DFT results

| Compound | Symmetry | Method | Result |
|---|---|---|---|
| KAgC2N2 | R-3m | r2SCAN | unit cell volume (hexagonal axes) 416.2 Å³; number of atoms in the cell 18 |
| Na3As-type Na3P | - | r2SCAN | unit cell volume 183.5 Å³; number of formula units Z 2; volume per atom 22.93 Å³ |
| CaGaAsO | P63mc | r²SCAN+D3(BJ)-ATM | unit cell volume (8 atoms) 149.0 Å³ |
| MgTiAu4 | P4/mmm | r2SCAN | unit cell volume (Z = 1) 102.8 Å³; volume per atom 17.13 Å³ |
| Mg20BeSe21 | P1 | HSEsol | unit cell volume 1065 Å³; number of formula units Z 1 |
| CsCl-type AgMg | - | PBE+D3(BJ) | unit cell volume 35.55 Å³; number of formula units Z 1; volume per atom 17.78 Å³ |
| ordered Mg1.5Hg0.5Pt3Ga | P4/mmm | r2SCAN | unit cell volume 185.3 Å³; number of atoms in the cell 12; volume per atom 15.44 Å³ |
| PtCo3GeSi3 | R3 | PET-OMat-S (machine-learned potential) | unit cell volume (hexagonal axes, 24 atoms) 292.9 Å³ |
| Fe(C4H8O2)Cl2·2H2O | P21/c | r²SCAN+rVV10 | unit cell volume 437.5 Å³; number of atoms in the cell 46 |
| MnFe | Pm-3m | PBE | unit cell volume (2 atoms) 22.20 Å³ |
| YZnPO | P4/nmm | PBEsol | unit cell volume (Z = 2) 126.5 Å³; volume per atom 15.81 Å³ |
| Cd4SiS6 | Cc | PBEsol | unit cell volume (Z = 4) 992.4 Å³ |
| Ti4SiGe3 | Cm | r2SCAN | unit cell volume (16 atoms) 250.4 Å³; volume per atom 15.65 Å³ |
| ordered CuIn0.5Al0.5O2 | P-3m1 | r²SCAN+D3(BJ) | unit cell volume 92.97 Å³; number of atoms in the cell 8 |
| SrAuSeF | Cmme | r²SCAN+rVV10 | unit cell volume (16 atoms) 328.8 Å³; volume per atom 20.55 Å³ |
| YFe2B2 | I4/mmm | PBE | unit cell volume 122.7 Å³; number of formula units Z 2 |
| LiPuBe2H8 | P-3 | r2SCAN | unit cell volume (12 atoms) 109.3 Å³ |
| YRhAuCu | Pmmm | r2SCAN | unit cell volume (4 atoms) 67.58 Å³ |
| TbCoO3 | Pnma | r²SCAN+rVV10 | unit cell volume (Z = 4) 204.0 Å³ |
| CaNiCl4 | I4/mcm | PBEsol | unit cell volume 512.2 Å³; number of formula units Z 4 |
| SnSSe | C2/m | PBE+D3(BJ) | unit cell volume (Z = 4) 288.6 Å³ |
| Fe5PtNi4 | P4/mmm | PBEsol | unit cell volume 114.0 Å³; number of formula units Z 1; volume per atom 11.40 Å³ |
| LaIrIn2 | Cmcm | PET-OMat-S (machine-learned potential) | unit cell volume (16 atoms) 381.0 Å³ |
| Ag2TeO3 | P21/c | r²SCAN+rVV10 | unit cell volume 352.6 Å³; number of atoms in the cell 24 |
| Pt4Cd3Al | I4/mmm | HSEsol | unit cell volume (Z = 2) 254.5 Å³ |
| NiSi | P63/mmc | SevenNet-l3i5 (machine-learned potential) | unit cell volume (4 atoms) 50.50 Å³ |
| URuIr2 | P4/mmm | r2SCAN | unit cell volume (Z = 1) 64.16 Å³ |
| GeSi7 | R3m | r2SCAN | unit cell volume (hexagonal axes) 490.7 Å³; number of formula units Z 3 |
| RhAsS | Pmn21 | PET-MAD-S 1.6 (machine-learned potential) | unit cell volume 101.0 Å³; number of atoms in the cell 6; volume per atom 16.84 Å³ |
| FeNi2Te4 | C2/m | CHGNet 0.3.0 (machine-learned potential) | unit cell volume 282.8 Å³; number of atoms in the cell 14 |
| Zr6Au2O | Fm-3m | r2SCAN | unit cell volume (36 atoms) 688.3 Å³; volume per atom 19.12 Å³ |
| Cu2ZnSnTe3Se | Cm | r²SCAN+rVV10 | unit cell volume (16 atoms) 428.3 Å³ |